First-principles data

Task: estimate the r2SCAN result for Sr3AgAu3 (C2/m).
Answer: Fermi-level DOS including spin-orbit effects 0.53 per eV per atom

Task: estimate the r2SCAN+SOC result for NaCuP2O7 (Cc).
Answer: spin splitting of the valence band 3 meV and spin-orbit-induced spin splitting in the conduction band 1 meV

Task: estimate the HSE06+SOC result for p-type conduction in IrF3 (R-3c).
Answer: peak τ-scaled power factor σS²/τ at room temperature 9.8 ×10¹⁰ W/(m K² s), peak τ-scaled power factor σS²/τ at 600 K 17 ×10¹⁰ W/(m K² s) and peak τ-scaled power factor σS²/τ at 900 K 16 ×10¹⁰ W/(m K² s)

Q: What does r2SCAN with HSE06 band edges give for a vacant As site in ordered BeGe0.5Si0.5As2 (I-4)?
A: The emission FWHM at room temperature for hole capture in charge state -1 is 0.24 eV.

Task: estimate the r2SCAN with HSE06 band edges result for substitutional S on the N site in Sr2O(CN2) (R-3m) (in the growth that favours it most) (remark: further charges may be stable).
Answer: ΔH_f (E_F = E_VBM + E_g/2) 4.02 eV

Q: What does r2SCAN+rVV10 give for YInSnCl6 (P312)?
A: The m_e* (∥ ab) is 2.0 m_e and the m_e* along c is 1.6 m_e.

Q: What does r2SCAN+rVV10 and r2SCAN give for Cs2CuNbSe4 (Fddd)?
A: The electron Fröhlich parameter α_e is 4.36, the E_b (electron polaron) is 60 meV and the averaged LO-phonon energy E_LO is 13 meV.

Task: estimate the r2SCAN result for SrGe2P2 (P42mc) (remark: signs depend on the cell's orientation).
Answer: piezoelectric charge constant (d15) -5.3 pC/N, piezoelectric charge constant (d31) -0.4 pC/N and piezoelectric charge constant (d33) 0.8 pC/N

Q: What does SevenNet-0 (machine-learned potential) give for NiPdSi (P4/nmm)?
A: The formation energy from the elements is -0.66 eV atom⁻¹.

Q: What does r2SCAN give for Sr2YPd4Ga3 (P-4m2)?
A: The gallium 4p occupation number per atom is 2.4 and the barycentre of the filled part of the Ga 4p band referenced to the Fermi energy is -2.41 eV.

Task: estimate the r2SCAN result for RhPd12Ag3 (P4/mmm).
Answer: rhodium 4d occupation number per atom 8.1, barycentre of the filled part of the Rh 4d band referenced to the Fermi energy -2.50 eV, palladium 4d occupation number per atom 9.3, barycentre of the filled part of the Pd 4d band referenced to the Fermi energy -2.42 eV, silver 4d occupation number per atom 9.8 and barycentre of the filled part of the Ag 4d band referenced to the Fermi energy -4.24 eV

Task: estimate the r2SCAN+U result for the CaMnF6 (100) surface (Fm-3m) (F termination above CaMnF4).
Answer: outward displacement of the outermost F atoms relative to the slab centre 0.02 Å